| Crystal | Space group | Theory | Result |
|---|---|---|---|
| Y2PdSn6 | Cmmm | DFT (r2SCAN) | unit cell volume (18 atoms) 450.0 Å³ |
| H4Hg2N2BrCl | Pmm2 | rev-vdW-DF2 | unit cell volume (10 atoms) 160.0 Å³; volume per atom 16.00 Å³ |
| Rb4Ir4Pt4Ge3SiAs4 | P4mm | DFT (r2SCAN) | unit cell volume 464.6 Å³; number of atoms in the cell 20 |
| Ag2PtHfO5 | P-1 | DFT (r2SCAN) | unit cell volume (Z = 4) 463.0 Å³; volume per atom 12.86 Å³ |
| Nb3Ta2Mo2 | R-3m | hybrid DFT (HSE06) | unit cell volume (hexagonal axes, 21 atoms) 359.2 Å³; volume per atom 17.11 Å³ |
| Heusler Fe2VAl | - | DFT (r2SCAN) | unit cell volume (16 atoms) 181.1 Å³; volume per atom 11.32 Å³ |
| TiSiC2 | P3m1 | MACE-MPA-0+D3(BJ) (machine-learned potential) | unit cell volume (Z = 4) 184.2 Å³; volume per atom 11.51 Å³ |
| La4ZrN4 | R-3m | r2SCAN+rVV10 | unit cell volume (hexagonal axes) 507.1 Å³; number of formula units Z 3 |
| Zn5Al2S8 | I-4m2 | DFT (r2SCAN) | unit cell volume 602.1 Å³; number of formula units Z 2; volume per atom 20.07 Å³ |
| WMoS2Se2 | Pm | MACE-MPA-0+D3(BJ) (machine-learned potential) | unit cell volume 112.7 Å³; number of formula units Z 1 |
| Mg4ZnSe5 | I4/m | r2SCAN+D3(BJ) | unit cell volume 395.1 Å³; number of formula units Z 2 |
| Sc2O3 | P63/mmc | hybrid DFT (HSE06) | unit cell volume 122.1 Å³; number of atoms in the cell 10 |